Calculated properties

compound; space group; functional; remark; result; lab value
BiMnGaO5; No. 55; r2SCAN+U; -; "energy above hull (E_hull) 0.0 meV atom⁻¹; D_calc 7.45 g/cm^3; SOC-corrected formation energy -1.768 eV per atom"; -
NaNd(SO4)2; No. 2; r²SCAN; 4f levels left out; "energy above hull (E_hull) 0.0 meV atom⁻¹; D_calc 3.89 g/cm^3"; density 3.85 g/cm³ (pycnometry)
K3La2PuS6; No. 12; r2SCAN+rVV10; -; "energy above hull (E_hull) 2 meV atom⁻¹; cohesive energy E_c 4.91 eV per atom; D_calc 4.10 g/cm^3; SOC-corrected formation energy -2.119 eV per atom"; -
BaMnUO6; No. 149; r2SCAN+U; -; "energy above hull (E_hull) 57 meV atom⁻¹; D_calc 6.14 g/cm^3"; -
Pb3GaCl7; C2/m; r2SCAN+rVV10; -; "energy above hull (E_hull) 121 meV atom⁻¹; cohesive energy E_c 3.21 eV per atom; D_calc 4.96 g/cm^3; SOC-corrected formation energy -1.162 eV per atom"; -
Rb3KTl2I6; C2/m; r2SCAN+rVV10; -; "energy above hull (E_hull) 11 meV atom⁻¹; cohesive energy E_c 2.77 eV per atom; D_calc 4.46 g/cm^3; SOC-corrected formation energy -1.329 eV per atom"; -
RbSrYCl6; P-31c; r2SCAN+rVV10; -; "energy above hull (E_hull) 53 meV atom⁻¹; cohesive energy E_c 4.34 eV per atom; D_calc 2.60 g/cm^3"; -
InAlS3; No. 36; r2SCAN+rVV10; -; "energy above hull (E_hull) 77 meV atom⁻¹; cohesive energy E_c 4.06 eV per atom; D_calc 3.78 g/cm^3"; -